Simulation summary

Formula; Symmetry; Functional; ρλ product [10⁻¹⁶ Ω m²]; Resistivity–mean free path product along the most favorable axis [10⁻¹⁶ Ω m²]; (ρλ)_max (worst axis) [10⁻¹⁶ Ω m²]; Spin polarization of the current (negative for minority spin) [%]
Bi3SnSb6; R3m, rhombohedral; DFT (r2SCAN); 37.1; 32.5; 51.9; 0.00